Simulation summary

Crystal; Symmetry; System; Functional; Mean surface energy [J/m²]; Mean tensile surface stress averaged over directions [N/m]
Cu3Au-type ZrPt3 (100); -; 2 Pt termination above ZrPt and, on the other side, ZrPt termination above 2 Pt; r2SCAN meta-GGA; 2.23; 3.5
tantalum nickel silicide (Ta3Ni2Si); Fd-3m, cubic; (100) slab, 2 Si termination above 2 Ni and, on the other side, 2 Ni termination above Ta; r2SCAN meta-GGA; 2.88; 3.6
barium aluminum tin silicide (Ba3Al2SnSi); Imm2, orthorhombic; (011) slab, Ba termination above Ba and Si and, on the other side, Ba termination above Sn; r2SCAN meta-GGA; 0.77; 0.6
lanthanum zirconium antimonide (La3ZrSb5); P63/mcm, hexagonal; (0001) slab, La3Sb3 termination above ZrSb2 and, on the other side, ZrSb2 termination above La3Sb3; r²SCAN+rVV10; 1.09; 0.2